Simulation summary

compound  symmetry  method  remark  result
Ti  Fddd  r2SCAN  -  cell volume V 137.6 Å³; number of atoms in the cell 8; volume per atom 17.20 Å³
Ba1 Rh1 Zn2  R-3m  r²SCAN+SOC  -  conventional cell volume (hexagonal axes) 281.5 Å³; number of atoms in the cell 12; volume per atom 23.46 Å³
Cd1 Mg1 Te3 Zn1  R3m  TPSS  -  unit-cell volume (hexagonal axes, 18 atoms) 595.1 Å³
Th3P4-type Ti3N4  I-43d  r2SCAN  -  unit cell volume (Z = 4) 255.9 Å³
NbN  Fm-3m  MS-B86bl  -  unit cell volume (8 atoms) 85.53 Å³
Co1 Cu1 Se4 Sn1  Imma  r2SCAN  -  volume of the unit cell 584.9 Å³; number of atoms in the cell 28
Al1 Mg2 O6 Ta1  Fm-3m  PBEsol  -  unit cell volume 434.0 Å³; number of atoms in the cell 40
Zr2Au3  P4/nmm  MACE-MPA-0 (machine-learned potential)  -  unit-cell volume 195.6 Å³; number of formula units Z 2
Ba1 Cu4 O17 P4 V1  P42_12  r²SCAN+U  -  volume of the unit cell 657.2 Å³; number of formula units Z 2
TlYTe2  R-3m  PBEsol  -  unit cell volume (hexagonal axes) 394.1 Å³; number of formula units Z 3; volume per atom 32.84 Å³
ordered Y2Se0.5S1.5Te  C2  SevenNet-l3i5 (machine-learned potential)  -  unit cell volume 622.5 Å³; number of atoms in the cell 20
Al1 Zn1  R-3m  r2SCAN  -  unit cell volume (hexagonal axes, Z = 6) 182.8 Å³
SnO2 (tin(IV) oxide)  Ibam  LDA  -  conventional cell volume 601.2 Å³; number of atoms in the cell 36
C2 Co1 Er1  Amm2  r2SCAN  -  volume of the conventional unit cell (8 atoms) 92.48 Å³
Ac1 Mn1 O6 Te1  P-31m  SevenNet-0 (machine-learned potential)  not the ground state  unit cell volume 269.2 Å³; number of atoms in the cell 18
Ag1 Mg3 Rh1 Y3 Zn1  P-6  r2SCAN  -  volume of the conventional unit cell (Z = 1) 200.9 Å³; volume per atom 22.32 Å³